DFT results

[PBE0] HfSiO4 (I41/amd), La on Hf's site next to P on Si's site (remark: La_Hf–P_Si(-4) has rearranged away from the named sites; some electrons of La_Hf–P_Si(-4) may be the host's own; La_Hf–P_Si(-4) may not be converged; some electrons of P_Si(-3) may be the host's own): binding energy Eb (positive = bound) for La_Hf[-] + P_Si[3-] → (La_Hf–P_Si)[4-] = -0.50 eV
[DFT (LDA)] Na₂CsNbO₄ (#121), ε_biax = -1% in the (001) plane: mean atomic volume = 16.6 Å^3/atom
[MACE-MPA-0 (machine-learned potential)] ZrTiTa₂Nb₄Ge₄ (#25): lowest Γ-point phonon frequency excluding acoustic modes (imaginary reported as negative) = 79.16 1/cm
[DFT-r2SCAN] Rb₂Tl₂PtO₆ (#12): formation energy = -1.08 eV per atom